Calculated properties

According to r2SCAN+U, the rubidium potassium plutonium fluoride Rb2KPuF6 (space group C2/m) has a nearest-neighbour bond length d(Pu–F) of 2.28 Å, a nearest-neighbour bond length d(K–F) of 2.59 Å and a nearest-neighbour bond length d(Rb–F) of 2.78 Å.

At the r2SCAN level, Cr4GaGeN2 (space group P-6m2) shows a resistivity–mean free path product along the worst axis of 60.4 ×10⁻¹⁶ Ω m².

At the r2SCAN with HSE06 band edges level, C_N in barium titanium nitride Ba4TiN4 (space group P-1) (Wyckoff position 2i (0.08, 0.64, 0.14)) shows an unpaired electron count at charge +3 of 0.00, an unpaired electron count at charge +2 of 1, an unpaired electron count at charge 0 of 1 and an unpaired electron count at charge -1 of 0.00.

At the r2SCAN level, HfMnRuRh intermetallic (space group F-43m) shows an elastic stiffness constant C11 of 295 GPa, an elastic stiffness constant C12 of 138 GPa and an elastic stiffness constant C44 of 94.6 GPa.

At the r2SCAN+rVV10 level, Na2SiSe4 (space group C2/m) shows a conduction-band effective mass of 0.60 m_e.

At the r2SCAN+rVV10 level, amorphous titanium hafnium tantalum oxide (Hf/(Ti+Hf+Ta) = 0.3, Ta/(Ti+Hf+Ta) = 0.08) (remark: a learned potential made the glass) shows a mass density (ρ) of 5.966 g/cm3, an E-modulus of 120.469 GPa, an avg. CN of cations of 5.877, a mean bond length of 1.996 Å and a formation energy of -3.384 eV per atom.

At the r2SCAN level, the sodium beryllium fluoride Na2BeF4 (space group P21/c) (at 300 kelvin) shows a 50% quantile of the κ_L-weighted phonon frequency distribution of 47 cm-1 and a 90% quantile of the κ_L-weighted phonon frequency distribution of 166 cm-1.

According to r2SCAN, the strontium actinium neptunium nitride Sr2AcNpN4 (space group P2/m) has a conduction-band effective mass of 0.67 m_e.

At the r2SCAN level, Ba2HfTiN4 (space group P4mm) shows a conduction-band effective mass of 0.36 m_e.

At the r2SCAN+U level, the manganese tin oxide MnSnO3 (space group C2/c) shows a magnetic moment per atom of 0.00 μB per atom.

According to r2SCAN+rVV10, C3H9AlCl2OSi (space group P21/c) has an elastic stiffness constant C44 of 5.1 GPa, an elastic stiffness constant C55 of 3.1 GPa, an elastic stiffness constant C66 of 4.4 GPa, an elastic stiffness constant C15 of 1.0 GPa, an elastic stiffness constant C25 of -0.5 GPa and an elastic stiffness constant C35 of -1.3 GPa.

At the HSE06+D3(BJ) level, In2AlGaO6 (space group Cm) shows a calculated bandgap of 3.78 eV.

At the r2SCAN+U level, Ca4Y2Al7Cr2SiO24 (space group P1) shows a magnetic moment per atom of 0.07 μB per atom.

At the r2SCAN+rVV10 level, the potassium mercury fluoride KHg2F6 (space group C2/m) shows an intensity reflection coefficient at 450 nm of 7 %, an intensity reflection coefficient at 550 nm of 13 %, an intensity reflection coefficient at 633 nm of 21 % and an intensity reflection coefficient at 650 nm of 24 %.

According to HSE06, Li18Cd11In2Sn9S39 (space group P1) has a calculated bandgap of 2.20 eV.

At the r2SCAN level, Mg4TaRh5 intermetallic (space group P4/mmm) shows an imaginary part of the dielectric constant due to interband transitions at 3 eV of 10 and an imaginary part of the dielectric constant due to interband transitions at 5 eV of 8.7.

According to r2SCAN, Ir4B (space group P63/mmc) has a magnetic moment per atom of 0.00 μB per atom.

According to HSE06, VMnIn2 intermetallic (space group F-43m) has an atomic volume of 21.0 Å^3/atom.

At the r2SCAN+rVV10 level, K-struvite (KMgPO4·6H2O) shows an average Bader volume per K atom of 22.7 Å^3, an average Bader volume per Mg atom of 4.7 Å^3, an average Bader volume per H atom of 1.5 Å^3, an average Bader volume per P atom of 2.8 Å^3 and an average Bader volume per O atom of 17.7 Å^3.

At the r2SCAN level, the (1 0 0) surface plane of yttrium chromium sulfide Y2CrS4 (space group Pca21) (terminated by S over 2 S) shows a Cr magnetic moment (topmost sites, within atomic spheres) of 3.26 Bohr magnetons.

At the r2SCAN+D3(BJ) level, C13H12N2O2 (space group P-1) shows a calculated smallest direct gap of 2.582 eV.

According to r2SCAN, neutral V_Pb in thulium lead carbide Tm3PbC (space group Pm-3m) (at the Pb-rich extreme) has a defect formation energy of 4.41 eV.

According to r2SCAN+rVV10, the potassium thallium indium chloride KTl2InCl6 (space group R-3) has a principal EFG component V_zz at the K site of 1.60 ×10²¹ V/m², a K quadrupolar asymmetry parameter η_Q of 0.00, a K quadrupolar coupling constant C_Q (absolute value) of 2.33 MHz, a maximum potassium nuclear quadrupole resonance (NQR) frequency of 1.17 MHz, a principal EFG component V_zz at the Tl site of 2.88 ×10²¹ V/m² and a Tl quadrupolar asymmetry parameter η_Q of 0.00.

At the r2SCAN+rVV10 level, the platinum bismuth telluride PtBi3Te (space group P21/m) shows a Re ε_r at 633 nm wavelength of -3.4 and an absorptive part ε_2 of the complex permittivity for 633 nm light of 30.

At the r2SCAN+rVV10 level, the scandium indium telluride ScInTe2 (space group R3m) shows a bulk elastic modulus of 36 GPa.

According to r2SCAN, V6SiC3 (space group P21/m) has a resistivity–mean free path product along the worst axis of 26.0 ×10⁻¹⁶ Ω m².

At the r2SCAN level, Pd12Au3Zn intermetallic (space group P4/mmm) shows a magnetic moment per atom of 0.07 μB per atom.

According to r2SCAN, Ca3ReO6 (space group P21/c) has an elastic stiffness constant C11 of 206 GPa, an elastic stiffness constant C12 of 106 GPa, an elastic stiffness constant C13 of 78.7 GPa, an elastic stiffness constant C22 of 236 GPa, an elastic stiffness constant C23 of 75.0 GPa and an elastic stiffness constant C33 of 204 GPa.

At the r2SCAN level, Ca2GeB2O7 (space group P-421m) shows an atomic volume of 10.5 Å^3/atom.

At the r2SCAN level, Mn4Fe10Si4Bi5 (space group Cmmm) shows a largest atom-resolved magnetic moment of 3.42 Bohr magnetons, a saturation magnetization of 1.20 T, an absolute spin polarisation at the Fermi level of 30 % and a magnetic energy difference ΔE = E_other − E_FM (lowest-energy other order) of 12 meV per magnetic atom.

According to r2SCAN, monticellite (CaMgSiO4) (space group Pnma) has an elastic stiffness constant C33 of 232 GPa, an elastic stiffness constant C44 of 63.9 GPa and an elastic stiffness constant C66 of 52.1 GPa.

According to r2SCAN+rVV10, C18H10Ca2CuO14 (space group P-1) has an electron density-of-states effective mass of 15 m_e, a CB effective density of states at 300 K of 1.4e+21 cm⁻³, an energy separation to the next conduction band of the same spin of 1.22 eV, an opposite-spin CB edge relative to the overall CB minimum of 1.22 eV, a m_h of 21 m_e and a m_h* (DOS) of 8.6 m_e.